DFT results

We ran r2SCAN+U+rVV10 on SrFe$_2$Cl$_8$ (strontium iron chloride) (C2/c, #15) and found that its largest on-site spin moment (sphere-integrated) is 3.86 μ_B and its stabilization energy of the best altermagnetic state over the best competing magnetic state is -3.8 meV per magnetic atom.
When CaAg$_2$GeS$_4$ (I222, #23) is calculated with r²SCAN, the shear modulus μ is 12.2 GPa, the Young's modulus is 33.5 GPa, the ν is 0.37, the theoretical density is 4.33 g/cm³, the bulk modulus −V(∂P/∂V) is 37.9 GPa and the A^U is 1.4.
We ran PBE0 on cubic double perovskite Sr$_2$AlNbO$_6$ and found that its calculated smallest valence-to-conduction band separation at the same k-point is 5.37 eV.
When electron transport in ordered CdSiAs$_{1.5}$P$_{0.5}$ (C2, #5) is calculated with HSE06+SOC, the S at carrier concentration 1e+18 cm⁻³ and T = 900 K is -575 μV K⁻¹, the S at carrier concentration 1e+19 cm⁻³ and T = 900 K is -384 μV K⁻¹, the S at carrier concentration 1e+20 cm⁻³ and T = 900 K is -229 μV K⁻¹ and the S at carrier concentration 1e+21 cm⁻³ and T = 900 K is -113 μV K⁻¹.
We ran r2SCAN+D3(BJ) on K$_2$H$_2$SSe (P$\bar{1}$, #2) and found that its electron effective mass is 0.40 m0.
We ran PBEsol+D3(BJ) on antifluorite Mg$_2$Ge (remark: doubtful: the gap is so narrow that the bands may be crossed or inverted) and found that its calculated band-gap energy is 0.0 eV. As measured, it has a band gap of 0.55 eV (polycrystal, thermal gap, extrapolated to 0 K).
When LaNi$_2$P$_2$ (lanthanum nickel phosphide) (P4/nmm, #129) is calculated with r²SCAN, the ε″ (interband, 3 eV) is 11 and the ε″ (interband, 5 eV) is 11.
We ran r²SCAN on intermetallic CaAgZnGa$_2$ (I$\bar{4}$m2, #119) and found that its density of states at the Fermi level is 0.40 per eV per atom.
We ran MACE-MPA-0 (machine-learned potential) on Eu$_2$BiSb$_2$ (europium bismuth antimonide) (Immm, #71) (2 GPa) and found that its atomic volume is 31 A^3/atom.
When RbVF$_4$·2H$_2$O (C2/c, #15) is calculated with r2SCAN+U, the net magnetization is 0.2 μB per atom.
When Tl3Ca2USe6 (C2/m) is calculated with r2SCAN+rVV10, the phonon free energy at 50 K is 19 meV per atom, the phonon free energy at 100 K is 11 meV per atom, the phonon free energy at 200 K is -19 meV per atom, the phonon free energy at 298 K is -61 meV per atom, the phonon free energy at 600 K is -232 meV per atom and the phonon free energy at 1000 K is -520 meV per atom.
We ran r2SCAN with HSE06 band edges on a thallium-on-lead substitution in 4BS (Pb$_5$O$_4$(SO$_4$)) (crystallographic site 4e, x/a = 0.38, y/b = 0.06, z/c = 0.62) and found that its ZPL energy for electron capture by the 0 charge state is 2.40 eV, its d$_{FC}$ (electron capture, initial charge state 0) is 0.97 eV, its average phonon energy ⟨ħω⟩ for electron trapping at a defect of charge 0 is 42 meV, its lower bound to the Huang-Rhys S factor for electron capture at a centre in charge state 0 is 22.8, its classical barrier for nonradiative electron capture in the 0 charge state is 0.53 eV and its emission peak energy for radiative electron capture in charge state 0 is 1.43 eV.
We ran r²SCAN on Al6Ge5 (R-3c) and found that its incompressibility is 74 GPa.
When C on O's site in amorphous La2Hf2O7 (mean over sites) is calculated with HSE06 (remark: this method missed its lab check; a learned potential made the glass), the vertical transition level (0 → +1) relative to the valence band maximum is 2.07 eV, the vertical charge transition level below the CBM, charge 0 to +1 is 3.26 eV, the vertical transition level (-1 → 0) relative to the valence band maximum is 1.85 eV, the vertical charge transition level below the CBM, charge -1 to 0 is 3.48 eV, the vertical transition level (-1 → -2) relative to the valence band maximum is 4.36 eV and the vertical charge transition level below the CBM, charge -1 to -2 is 0.97 eV.
We ran r²SCAN on intermetallic Ca$_3$Pd$_8$Cu (R3m, #160) and found that its ε″ (interband, 3 eV) is 10 and its ε″ (interband, 5 eV) is 5.0.
We ran strained cells' stresses (r2SCAN+rVV10) on Na$_2$AuSb (sodium gold antimonide) (Cmcm, #63) (temperature: 600, bands: hse06, carriers: electrons, doping: 19) and found that its longitudinal modulus used as AMSET input is 52 GPa.
When In$_6$WO$_{12}$ (0001) grown on K$_2$Te (111) is calculated with r2SCAN+rVV10 with HSE06 band edges, the valence-band offset (In$_6$WO$_{12}$ minus K$_2$Te) is -2.20 eV and the conduction-band offset (In$_6$WO$_{12}$ minus K$_2$Te) is -1.26 eV.
When TiPt$_5$Si (titanium platinum silicide) (P4/mmm, #123) is calculated with r²SCAN, the elastic stiffness constant C$_{11}$ is 357 GPa, the elastic stiffness constant C$_{12}$ is 209 GPa, the elastic stiffness constant C$_{13}$ is 174 GPa, the elastic stiffness constant C$_{33}$ is 385 GPa, the elastic stiffness constant C$_{44}$ is 103 GPa and the elastic stiffness constant C$_{66}$ is 144 GPa.
We ran r²SCAN on intermetallic Sc$_2$Pd$_2$Zn (Immm, #71) and found that its PDOS(E$_F$) of scandium 3d orbitals per eV per atom of Sc is 0.93, its PDOS(E$_F$) of palladium 4d orbitals per eV per atom of Pd is 0.12 and its PDOS(E$_F$) of zinc 3d orbitals per eV per atom of Zn is 0.009.
We ran r2SCAN+U on Sr$_4$Ca$_3$HgCo$_4$(PO$_4$)$_8$ (P1, #1) and found that its incompressibility is 83 GPa.
When intermetallic VPd$_9$Bi$_2$ (P4/mmm, #123) is calculated with r²SCAN, the PDOS(E$_F$) of vanadium 3d orbitals per eV per atom of V is 2.03, the PDOS(E$_F$) of palladium 4d orbitals per eV per atom of Pd is 0.42, the PDOS(E$_F$) of bismuth 6s orbitals per eV per atom of Bi is 0.038 and the PDOS(E$_F$) of bismuth 6p orbitals per eV per atom of Bi is 0.80.
When Cu$_2$ZnSiSe$_2$Te$_2$ (Fmm2, #42) (uniaxial strain ∥ [001]: -2%) is calculated with HISS, the atomic volume is 24 A^3/atom.
We ran r²SCAN on a scandium-on-silicon substitution paired with an oxygen-on-carbon substitution in 4H-SiC and found that its (+/0) CTL above the VBM is 2.05 eV and its (0/−) CTL above the VBM is 2.27 eV.
We ran r²SCAN on V$_2$Ru$_2$Ge (vanadium ruthenium germanide) (R$\bar{3}$m, #166) and found that its real relative permittivity (n² − k²) at 633 nm is 18 and its absorptive part ε$_2$ of the complex permittivity for 633 nm light is 32.
When hole carriers in Nb$_2$Co$_2$GaSb (niobium cobalt gallium antimonide) (I$\bar{4}$2d, #122) is calculated with HSE06+SOC, the S at carrier concentration 1e+18 cm⁻³ and T = 600 K is 619 μV K⁻¹, the S at carrier concentration 1e+19 cm⁻³ and T = 600 K is 422 μV K⁻¹, the S at carrier concentration 1e+20 cm⁻³ and T = 600 K is 238 μV K⁻¹ and the S at carrier concentration 1e+21 cm⁻³ and T = 600 K is 118 μV K⁻¹.
When intermetallic Nb$_{14}$WIr (Cmmm, #65) is calculated with r²SCAN, the minimum Nb–W interatomic distance is 2.76 angstrom, the minimum Nb–Ir interatomic distance is 2.77 angstrom and the d$_{NN}$(Nb–Nb) is 2.81 angstrom.
We ran r²SCAN on Zn2InO4 (P-1) and found that its theoretical density is 5.62 g/cm³, its decomposition energy (negative if stable) is 54 meV per atom and its cohesive energy of the solid is 3.93 eV per atom.
When BaCdCl$_4$ (barium cadmium chloride) (P4/nbm, #125) is calculated with r2SCAN+rVV10, the V$_{zz}$(Ba) is 3.18 ×10²¹ V/m², the asymmetry parameter η of the Ba EFG tensor is 0.00, the size of the Ba NMR quadrupolar coupling C$_Q$ is 18.2 MHz, the highest ν$_{NQR}$(Ba) is 9.09 MHz, the V$_{zz}$(Cd) is -5.24 ×10²¹ V/m² and the asymmetry parameter η of the Cd EFG tensor is 0.00.
When Cs$_2$GdTbTe$_4$ (cesium gadolinium terbium telluride) (P$\bar{3}$m1, #164) is calculated with r2SCAN+rVV10 (remark: 4f levels left out), the calculated smallest valence-to-conduction band separation at the same k-point is 1.58 eV.
We ran r²SCAN on intermetallic RhPtAl$_2$ (P4/mmm, #123) and found that its Pt 5d PDOS per atom integrated over occupied states is 9.1, its DOS-weighted average of E − E$_F$ over occupied Pt 5d states is -4.59 eV, its Rh 4d PDOS per atom integrated over occupied states is 8.5, its DOS-weighted average of E − E$_F$ over occupied Rh 4d states is -3.45 eV, its Al 3p PDOS per atom integrated over occupied states is 2.1 and its DOS-weighted average of E − E$_F$ over occupied Al 3p states is -5.12 eV.
We ran r²SCAN on the interface between CuAl and CdSe (10$\bar{1}$0) and found that its interface energy is 0.65 J/m².
We ran HSE06 on an oxygen-on-chlorine antisite defect in Pb$_2$NbO$_2$(SeO$_3$)$_2$Cl (P2$_1$, #4) and found that its (+/0) CTL above the VBM is 0.88 eV, its (+/0) CTL below the CBM is 2.72 eV, its (0/−) CTL above the VBM is 1.18 eV and its (0/−) CTL below the CBM is 2.42 eV.